First-principles data

[r2SCAN+rVV10] orthorhombic C5H4N6O4 in Pca21: calculated least direct gap = 3.66 eV
[r2SCAN+U] Th2S3-type dititanium trioxide: energy above hull = 63 meV/atom, density = 5.17 g/cm³; vs experiment: Ti2O3 (trigonal, R-3c): density = 4.6 g/cm³
[r2SCAN shifted to the HSE06 gap] monoclinic sodium aluminum selenide (Na2Al2Se3) in C2/m: refractive index at long wavelengths = 2.28, electronic permittivity = 5.21, refractive index at 589 nm = 2.43, birefringence at long wavelengths = 0.067, birefringence at 589 nm = 0.057, Abbe number = 11
[r2SCAN+rVV10] Cs2Hg2TeS2 in Amm2: density = 4.78 g/cm³, energy above competing phases = 95 meV/atom, cohesive energy = 2.40 eV/atom
[r2SCAN with HSE06 band edges] rhombohedral zinc indium gallium oxide (Zn3InGaO6) in R3m, Si on the Ga site, optimal growth conditions for forming the defect: formation energy with Fermi level at valence band top (charge +1) = -1.69 eV, formation energy with Fermi level at valence band top (charge 0) = 1.07 eV
[GGA-PBEsol] orthorhombic Cd2PbS2Te in Imm2 (remark: doubtful: it relaxed to a cell whose proportions differ from the given one's by over 8%): lowest optical phonon at the zone centre (negative if imaginary) = 29.51 cm⁻¹, mean electronic relative permittivity = 9.953, long-wavelength refractive index (mean over directions) = 3.155
[r²SCAN] Ti3Rh5 deposited on SiGe (001): interface energy = 0.32 J/m²
[r2SCAN+D3(BJ)] rhombohedral lithium scandium tantalum oxide (LiSc2TaO6) in R3, (0001) plane strained biaxially by +0.75%: volume = 11.5 Å³ per atom
[r²SCAN] tetragonal yttrium gallium germanide (YGa2Ge) in P4/mmm: field gradient Vzz (Y) = 1.34 ×10²¹ V/m², field gradient's asymmetry (Y) = 0.00, field gradient Vzz (Ga) = 5.76 ×10²¹ V/m², field gradient's asymmetry (Ga) = 0.50, quadrupole coupling size (Ga) = 23.8 MHz, highest NQR line (Ga) = 12.4 MHz
[HSE06 with spin–orbit coupling] rhombohedral rubidium yttrium sulfide (RbYS2) in R-3m, hole-type charge carriers: Seebeck coefficient at 300 K (doping 1e+18 per cm³) = 515 μV/K, Seebeck coefficient at 300 K (doping 1e+19 per cm³) = 323 μV/K, Seebeck coefficient at 300 K (doping 1e+20 per cm³) = 166 μV/K, Seebeck coefficient at 300 K (doping 1e+21 per cm³) = 45 μV/K
[HSE] stannite Cu2HgGeS4 in I-42m, -3% biaxial strain parallel to (110), zero out-of-plane strain: calculated band gap = 1.26 eV; vs experiment: unstrained Cu2HgGeS4 (high-temperature orthorhombic, Pmn21): band gap = 1.6 eV
[HSE] Tl3Pa2PuTe6 in C2/m: calculated band gap = 0.00 eV
[r2SCAN with HSE06 band edges] rhombohedral sodium barium tantalum oxide (NaBa3TaO6) in R-3c, N on the O site (remark: further charges may be stable): unpaired electrons (charge +3) = 0.00, unpaired electrons (charge +2) = 1, unpaired electrons (charge 0) = 1, unpaired electrons (charge -1) = 0.00
[r2SCAN+U] tetragonal lead cobalt vanadium oxide (PbCo2V2O8) in I41cd: distance to the next valence band of its spin = 0.00 eV
[r²SCAN] hexagonal octalithium silicate in P63cm: highest phonon frequency = 991 cm-1, highest longitudinal phonon frequency at gamma = 991 cm-1, mean phonon frequency = 460 cm-1, Debye temperature of the mean phonon frequency = 883 K, widest phonon gap = 110 cm-1, zero point energy = 85.6 meV/atom
[r²SCAN] Ba3Al2Si3 in Cmcm: permittivity at 633 nm (ε1) = 12, permittivity at 633 nm (ε2) = 17
[r²SCAN] Be2SeS in I-42d: strongest infrared line = 535 cm-1, strongest infrared line's intensity = 1369 km/mol, total infrared intensity = 2141 km/mol, highest polar longitudinal frequency = 626 cm-1
[HSE] tetragonal manganese(IV) fluoride in P42/mnm: calculated least direct gap = 3.81 eV
[r2SCAN+D4] W26S53 in P1: shear modulus = 31 GPa, Young's modulus = 77 GPa
[r2SCAN+rVV10] trigonal chromium diselenide in P-3m1, neutral missing Cr atom, Cr-rich: formation energy = 4.26 eV
[r2SCAN+rVV10] Ge50Te30Sb20 glass (remark: a learned potential made the glass): harmonic heat capacity (100 K) = 0.187 J/(g K), harmonic heat capacity (150 K) = 0.217 J/(g K), harmonic heat capacity (200 K) = 0.231 J/(g K), harmonic heat capacity (250 K) = 0.238 J/(g K), harmonic heat capacity (300 K) = 0.242 J/(g K), harmonic heat capacity (400 K) = 0.246 J/(g K)
[r²SCAN] trigonal HfGeSi2O8 in P3, (0001) plane strained biaxially by +1.6%: lattice constant a = 5.364 Å, lattice constant c = 9.208 Å, density = 3.150 g/cm³, mean distance to the nearest neighbour = 1.650 Å, shortest distance from Hf to its first shell of neighbours = 1.924 Å, longest distance from Hf to its first shell of neighbours = 1.934 Å
[r2SCAN+rVV10] rhombohedral manganese hafnium bromide (MnHfBr6) in R3: barrier to sliding = 1.21 meV/Å², barrier to sliding, at the harder gap if there are two = 1.21 meV/Å²
[r²SCAN] trigonal Y-Zn-Al compound Y3Zn2Al in P-3m1: mean interband ε2 from 800 to 2500 nm = 16
[GGA-PBEsol] hexagonal nickel germanide (Ni7Ge) in P-6m2, +3.6% biaxial strain parallel to (0001), zero out-of-plane strain: magnetic moment = 0.34 μB per atom
[r²SCAN] tetragonal Co-Pt compound Co4Pt5 in I4/mmm: magnetic moment = 1.12 μB per atom
[r²SCAN] CuNb13O33 in C2/m, (100) surface, ending in half a plane of O over Nb, O, half a plane of O, NbO, O, half a plane of O and NbO2: tensile surface stress averaged over directions = 3.3 N/m
[r²SCAN] ScTc2O8Cl in P-3m1: field gradient Vzz (Sc) = 1.86 ×10²¹ V/m², field gradient's asymmetry (Sc) = 0.00, quadrupole coupling size (Sc) = 9.92 MHz, highest NQR line (Sc) = 2.12 MHz, field gradient Vzz (Tc) = 0.63 ×10²¹ V/m², field gradient's asymmetry (Tc) = 0.00
[GGA-PBEsol] tetragonal Pd-Ni-Au compound Pd3NiAu2 in P4/mmm, ferromagnetic order: volume = 14.7 Å³ per atom
[r2SCAN+rVV10] Bi7Sb3 in R3m: interband ε2 (0.5 eV) = 89, interband ε2 (0.75 eV) = 71, interband ε2 (1 eV) = 63, interband ε2 (1.25 eV) = 62, interband ε2 (1.5 eV) = 56, interband ε2 (2 eV) = 47
[r2SCAN+rVV10] OsI2F6 in P-1: formation energy = -1.57 eV per atom
[r2SCAN+rVV10] ZrGe2 (010)/ZnSe (110) interface (remark: this method failed a lab check: work of separation): work of separation = 1.30 J/m²